DFT-r2SCAN gives CuRu₃O₁₂ (R3c) a cell volume V (hexagonal axes) of 1742 Å³ and a number of formula units Z of 6.
PW91 predicts that rock-salt CsF has a unit cell volume (8 atoms) of 222.0 Å³.
DFT-PBEsol predicts that TaHfMo₂P₄ (Amm2) has a unit cell volume (Z = 2) of 243.7 Å³.
AM05 predicts that Pd4Cu (I4/mmm) has a unit-cell volume (10 atoms) of 138.0 Å³.
r2SCAN+rVV10 gives SnO (P31c) a volume of the unit cell of 282.2 Å³ and a number of formula units Z of 8.
MEAM (force field) gives CrMn₃Ni₂ (Amm2) a unit cell volume of 143.0 Å³ and a number of atoms in the cell of 12.
PBE+rVV10L predicts that monoclinic ZrO₂ (P2₁/c) has a unit cell volume (Z = 4) of 142.9 Å³.
DFT-r2SCAN gives LiYW2O8 (P2/c) a cell volume V of 291.8 Å³ and a number of formula units Z of 2.
DFT-r2SCAN predicts that La₃InSn₃ (C2/m) has a unit cell volume (28 atoms) of 862.7 Å³ and a volume per atom of 30.81 Å³.
revPBE+D3 gives Ba₂YInTe₅ (Cmc2₁) a unit cell volume of 1254 Å³, a number of atoms in the cell of 36 and a volume per atom of 34.83 Å³.
DFT-r2SCAN predicts that CoFe₄Se₄ (I4/m) has a unit-cell volume (18 atoms) of 305.6 Å³.
HSE12s gives MoNbV₂C₃ (R3m) a unit cell volume (hexagonal axes, 21 atoms) of 219.9 Å³.
BEEF-vdW gives CuAl2-type Zr₂Ni a unit-cell volume (Z = 4) of 223.6 Å³.
DFT-r2SCAN predicts that CaTiO₃ (Imma) has a volume of the conventional unit cell of 223.8 Å³, a number of atoms in the cell of 20 and a volume per atom of 11.19 Å³.
PBE+D4 gives rock-salt SrO (Fm3̄m) a unit cell volume of 140.5 Å³, a number of formula units Z of 4 and a volume per atom of 17.56 Å³.
DFT-r2SCAN gives KNaZnO₂ (C2/c) a volume of the unit cell of 298.6 Å³ and a number of formula units Z of 4.
DFT-r2SCAN predicts that α-Ti₃Au has a conventional cell volume of 66.61 Å³ and a number of atoms in the cell of 4.
DFT-r2SCAN predicts that BaSrSc₄O₈ (P3̄1m) has a unit cell volume of 234.3 Å³, a number of formula units Z of 1 and a volume per atom of 16.74 Å³.
r2SCAN+D3(BJ)+SOC gives Ti₃Si (Pmmn) a unit cell volume of 120.9 Å³ and a number of formula units Z of 2.
PET-OMat-S (machine-learned potential) gives Pb₂SSe (P4/nmm) a conventional cell volume of 228.7 Å³ and a number of formula units Z of 2.
DFT-r2SCAN gives Nb₂IrCo₃ (R3̄m) a volume of the unit cell (hexagonal axes) of 239.4 Å³ and a number of atoms in the cell of 18.
DFT (LDA) predicts that Pb₂MgSnS₄ (Pmm2) has a volume of the unit cell (8 atoms) of 180.3 Å³.
PET-MAD-S 1.6 (machine-learned potential) gives Cu₂Al (C2/m) a conventional cell volume (12 atoms) of 149.4 Å³.
DFT-r2SCAN predicts that Cu3Ti3NbO12 (R-3) has a unit cell volume (hexagonal axes, 57 atoms) of 602.5 Å³ and a volume per atom of 10.57 Å³.